Simulation summary

Calculations on rhombohedral Ca2Pd6Si (R-3m) with DFT (r2SCAN) yield a conventional cell volume (hexagonal axes, 27 atoms) of 471.4 Å³.